Computed values

Calculations on TbSBr (No. 14) with r2SCAN+rVV10 yield a cell volume (Z = 4) of 308.9 Å³.
With r2SCAN+rVV10, we obtain for Rb3La3PuS8 (No. 166) a cell volume (hexagonal axes) of 1426 Å³ and a number of formula units Z of 3.
Calculations on AgCd2GaS4 (No. 121) with DFT (r2SCAN) yield a cell volume (16 atoms) of 374.9 Å³.
With r2SCAN+rVV10, we obtain for RbZnP (P63/mmc) a cell volume of 153.8 Å³ and a number of atoms in the cell of 6.
Calculations on w-BN (No. 186) with DFT (r2SCAN) yield a cell volume of 23.65 Å³, a number of atoms in the cell of 4 and a volume per atom of 5.914 Å³.
Calculations on SnGe3Si (No. 160) with PET-MAD-S 1.6 (machine-learned potential) yield a cell volume (hexagonal axes) of 738.0 Å³ and a number of atoms in the cell of 30.
With BEEF-vdW, we obtain for CoNi5Al9 (R3) a cell volume (hexagonal axes) of 626.6 Å³ and a number of formula units Z of 3.
Calculations on M'-type LuTaO4 with MACE-MPA-0 (machine-learned potential) (remark: doubtful: it relaxed to a cell whose proportions differ from the given one's by over 8%) yield a cell volume of 151.5 Å³ and a number of atoms in the cell of 12.
Calculations on ZrPtGe (No. 216) with DFT (PBEsol) yield a cell volume of 230.1 Å³ and a number of formula units Z of 4.
Calculations on CaPbCrNbO6 (No. 216) with PET-OMat-S (machine-learned potential) yield a cell volume of 508.0 Å³ and a number of formula units Z of 4.
With BEEF-vdW, we obtain for RbNa5As2 (No. 156) a cell volume of 240.9 Å³ and a number of atoms in the cell of 8.
Calculations on InAlO3 (No. 155) with DFT (PBE) yield a cell volume (hexagonal axes, Z = 6) of 327.0 Å³ and a volume per atom of 10.90 Å³.
With DFT (r2SCAN), we obtain for Cs2PdCl5 (No. 123) a cell volume (8 atoms) of 267.9 Å³.
Calculations on Cu3Co4Ag (No. 8) with DFT (PBEsol) yield a cell volume (Z = 2) of 185.5 Å³.
With PET-OMat-S (machine-learned potential), we obtain for RuMo5Cu2 (No. 187) a cell volume of 119.1 Å³, a number of formula units Z of 1 and a volume per atom of 14.88 Å³.
With DFT (PBE), we obtain for Dy3Ni13B2 (No. 191) a cell volume of 229.0 Å³, a number of formula units Z of 1 and a volume per atom of 12.72 Å³.
With r2SCAN+U, we obtain for LuV2O6 (P-1) a cell volume (Z = 2) of 210.4 Å³.
Calculations on HfSi (No. 63) with DFT (r2SCAN) yield a cell volume of 135.0 Å³, a number of atoms in the cell of 8 and a volume per atom of 16.87 Å³.
With DFT (r2SCAN), we obtain for MnCo2B2 (No. 65) a cell volume of 92.40 Å³, a number of atoms in the cell of 10 and a volume per atom of 9.240 Å³.
Calculations on Ag2CuSbTe4 (No. 121) with hybrid DFT (HSE06) yield a cell volume (Z = 2) of 505.4 Å³.
Calculations on La3Ag4Sn4 (No. 71) with DFT (r2SCAN) yield a cell volume of 558.4 Å³, a number of formula units Z of 2 and a volume per atom of 25.38 Å³.
With DFT (PBEsol), we obtain for PbReF6 (No. 148) a cell volume (hexagonal axes) of 436.6 Å³ and a number of atoms in the cell of 24.
Calculations on MnCu6Ga2 (No. 12) with DFT (r2SCAN) yield a cell volume (18 atoms) of 234.9 Å³ and a volume per atom of 13.05 Å³.
Calculations on Rh3PdPt12 (No. 123) with DFT (r2SCAN) yield a cell volume (16 atoms) of 240.3 Å³.